{"compound": "a-O60Sr20Ti20", "system": "C interstitial (C_i)", "method": "HSE06", "remark": "this method failed its lab check; a learned potential made the glass; often metastable", "standard deviation over sites of the transition level above valence band (+1/-1) [eV]": 0.22}
{"compound": "SrZn2N2", "space_group": "P-3m1, no. 164", "system": "free holes", "method": "r2SCAN + SOC", "remark": "The undoped crystal's own electrons and holes change the coefficient by 10 μV/K or more up to 10¹⁸ per cm³ at 900 K, and the second set's often at heavier doping and lower temperature too. Those values hang on the gap, and on giving electrons and holes the same relaxation time. r2SCAN usually makes a gap too narrow. HSE06 gives these bands a gap of 1.65 eV", "highest power factor over relaxation time (300 K) [×10¹⁰ W/(m K² s)]": 11, "highest power factor over relaxation time (600 K) [×10¹⁰ W/(m K² s)]": 36, "highest power factor over relaxation time (900 K) [×10¹⁰ W/(m K² s)]": 63}
{"compound": "NbVS4", "space_group": "Cmm2, no. 35", "method": "r2SCAN+rVV10", "energy above hull [meV/atom]": 43, "cohesive energy [eV/atom]": 5.13, "density [g/cm³]": 3.96}
{"compound": "Cs2PdSe8", "space_group": "I41/acd, no. 142", "method": "r2SCAN+rVV10", "electrons per atom (filled shells, Cs 5p)": 6.0, "band centre from the valence band top (filled shells, Cs 5p) [eV]": -8.20, "electrons per atom (filled shells, Pd 4d)": 9.1, "band centre from the valence band top (filled shells, Pd 4d) [eV]": -2.33, "electrons per atom (filled shells, Se 4p)": 4.3, "band centre from the valence band top (filled shells, Se 4p) [eV]": -2.77}
{"compound": "W3Te2Se4", "space_group": "P-6m2, no. 187", "method": "r2SCAN+rVV10 shifted to the HSE06 gap", "theoretical onset above band gap [eV]": 0.54, "onset of direct absorption at 10 per μm [eV]": 1.74, "direct absorption at 589 nm [per μm]": 14, "efficiency of an ideal solar cell 0.5 μm thick by direct absorption [%]": 19.4}
{"compound": "Pnma MoO3(100)/Pm-3m BaZrO3(100) heterostructure", "method": "r2SCAN+rVV10 with HSE06 band edges", "valence offset (film less substrate) [eV]": -1.55, "conduction offset (film less substrate) [eV]": -3.02}
{"compound": "nitrate of potash", "space_group": "R3m, no. 160", "method": "r2SCAN", "gap slope with pressure [meV/GPa]": 7.7, "theoretical gap slope with log volume [eV]": -0.11, "theoretical least direct gap slope with log volume [eV]": -0.11, "hydrostatic bulk modulus [GPa]": 14.7}
{"compound": "Zr2CuAuIn2", "space_group": "P-4m2, no. 115", "method": "r2SCAN", "reflectance at 589 nm [%]": 51.10, "refractive index at 589 nm": 4.326, "extinction coefficient at 589 nm": 2.650, "extinction coefficient at 193 nm": 2.280}
{"compound": "ErAg2In", "space_group": "Fm-3m, no. 225", "method": "r2SCAN", "interband ε2 (3 eV)": 11, "interband ε2 (5 eV)": 6.9}
{"compound": "Ni3Cu2Al3", "space_group": "P-1, no. 2", "method": "r2SCAN", "energy of formation [eV per atom]": -0.4}
{"compound": "C34H30N4S2", "space_group": "P-1, no. 2", "method": "r2SCAN+rVV10", "field gradient Vzz (S) [×10²¹ V/m²]": 15.8, "field gradient's asymmetry (S)": 0.34, "quadrupole coupling size (S) [MHz]": 26.5, "highest NQR line (S) [MHz]": 13.5}
{"compound": "CsBi2S4", "space_group": "P-1, no. 2", "method": "r2SCAN+rVV10", "energy above hull [meV/atom]": 27, "cohesive energy [eV/atom]": 3.29, "density [g/cm³]": 5.54, "formation energy with spin-orbit coupling [eV/atom]": -0.607}
{"compound": "AgAuTeSe3", "space_group": "P21/m, no. 11", "system": "CB electrons", "method": "HSE06 + SOC", "Seebeck coefficient at 600 K (doping 1e+18 per cm³) [μV/K]": -108, "Seebeck coefficient at 600 K (doping 1e+19 per cm³) [μV/K]": -276, "Seebeck coefficient at 600 K (doping 1e+20 per cm³) [μV/K]": -150, "Seebeck coefficient at 600 K (doping 1e+21 per cm³) [μV/K]": -68}
{"compound": "InGaBi", "space_group": "I4mm, no. 107", "method": "r2SCAN+rVV10", "field gradient Vzz (In) [×10²¹ V/m²]": 0.52, "field gradient's asymmetry (In)": 0.00, "quadrupole coupling size (In) [MHz]": 9.63, "highest NQR line (In) [MHz]": 1.60, "field gradient Vzz (Ga) [×10²¹ V/m²]": -1.12, "field gradient's asymmetry (Ga)": 0.00}
{"compound": "Y3Sc3NiTe2", "space_group": "P-62m", "method": "r2SCAN", "nearest neighbours (Sc–Ni) [Å]": 2.69, "nearest neighbours (Y–Ni) [Å]": 3.11, "nearest neighbours (Y–Te) [Å]": 3.16}
{"compound": "GaAl5P3Sb3", "space_group": "Pmm2", "method": "r2SCAN", "mean electron mass [electron masses]": 0.34}